With DFT (r2SCAN), we obtain for monoclinic Cu₂HgGeS₃Te (space group Cm) a maximum phonon frequency at Γ (simulation cell) of 350.8 cm^-1.